DFT results

1. orthorhombic Ga3 Ni1 Y4 (Imm2): DFT-r2SCAN unit-cell volume (16 atoms) 368.3 Å³
2. tetragonal Hf1 S1 (I41md): DFT-r2SCAN unit-cell volume 136.9 Å³, number of atoms in the cell 8
3. orthorhombic Hg2 K1 (Imma): DFT-r2SCAN unit-cell volume 381.1 Å³, number of atoms in the cell 12, volume per atom 31.76 Å³
4. cubic Li5 Nb4 O8 (F-43m): DFT-PBE (remark: doubtful: the cells may differ in a second way, such as a distortion that only some of them made, so their differences needn't come from the stated change) unit-cell volume (68 atoms) 649.8 Å³
5. trigonal ordered Ga0.5Al0.5N (P3m1): DFT-PBE unit-cell volume 44.80 Å³, number of atoms in the cell 4
6. monoclinic Al1 I3 (P21/c): rVV10 unit-cell volume (Z = 4) 650.1 Å³
7. SrAgAsO4 (P21): DFT-HSE06 unit-cell volume 417.2 Å³, number of formula units Z 4
8. Mo5Ru2 (C2/m): DFT-r2SCAN unit-cell volume (14 atoms) 212.6 Å³
9. Na2MgBeF6 (Fm-3m): DFT-PBE unit-cell volume 423.6 Å³, number of formula units Z 4
10. tungsten bronze NaBa2Nb5O15 (P4bm): DFT-r2SCAN unit-cell volume (46 atoms) 631.1 Å³
11. wurtzite InSb (P63mc): PET-OMAD-S (machine-learned potential) unit-cell volume (Z = 2) 138.4 Å³, volume per atom 34.60 Å³
12. rhombohedral Ca1 Cu1 F7 Hg1 (R-3): DFT-r2SCAN unit-cell volume (hexagonal axes, Z = 6) 899.4 Å³
13. MnRh (Pm-3m): DFT-r2SCAN unit-cell volume 27.94 Å³, number of formula units Z 1
14. α-cristobalite SiO2 (P41212): DFT-PBE unit-cell volume (Z = 4) 183.5 Å³, volume per atom 15.29 Å³
15. orthorhombic Al6 Ni3 Rh2 Ru1 (Pmm2): SevenNet-0 (machine-learned potential) unit-cell volume 155.1 Å³, number of atoms in the cell 12
16. monoclinic Ac1 Cs1 Hf1 S4 (P21/m): r2SCAN+rVV10 unit-cell volume 453.7 Å³, number of atoms in the cell 14
17. monoclinic Cd2 Mg1 Se1 Te2 (Cm): DFT-PBE unit-cell volume 403.1 Å³, number of formula units Z 2
18. Bi2Ti2SnAs2O12 (R3): DFT-r2SCAN unit-cell volume (hexagonal axes, 57 atoms) 755.8 Å³
19. Ti3CN2 (Cmmm): DFT-PBEsol unit-cell volume 227.7 Å³, number of atoms in the cell 24
20. rhombohedral Ag1 Bi1 P2 Se6 (R-3): r2SCAN+D4 unit-cell volume (hexagonal axes) 1555 Å³, number of formula units Z 6, volume per atom 25.92 Å³
21. tetragonal Ge1 Na2 O5 V1 (P4/nmm): PBE+U unit-cell volume (Z = 2) 234.9 Å³, volume per atom 13.05 Å³
22. orthorhombic I1 La1 S1 (Pbca): r2SCAN+rVV10 unit-cell volume 762.2 Å³, number of atoms in the cell 24
23. Ta4Nb2C3 (P3m1): PET-OMAD-S (machine-learned potential) unit-cell volume (9 atoms) 123.0 Å³, volume per atom 13.67 Å³
24. hexagonal Co1 Ir1 Nb1 (P63/mmc): BEEF-vdW unit-cell volume 85.00 Å³, number of atoms in the cell 6